Simulation summary

PaS3 (space group P21/m)
functional: r2SCAN+rVV10
calculated least direct gap with spin-orbit coupling: 1.06 eV

tetragonal Ac₂Ti₂O₅S₂ (space group I4/mmm)
functional: DFT (r2SCAN)
calculated least direct gap with spin-orbit coupling: 1.02 eV

cubic perovskite rubidium lead trichloride (space group Pm3̄m)
functional: r2SCAN+rVV10
calculated least direct gap with spin-orbit coupling: 1.02 eV

monoclinic AlSbI₆ (space group C2/m)
functional: r2SCAN+rVV10
calculated least direct gap with spin-orbit coupling: 2.06 eV